Task: estimate the PBEsol+U+V result for Co2CuO4 [I41/amd, no. 141] (element: Co).
Answer: average linear-response Hubbard U 8.46 eV, linear-response inter-site V averaged over the ligands 1.08 eV and fraction of d character at the top of the valence band in PBEsol+U+V 12 %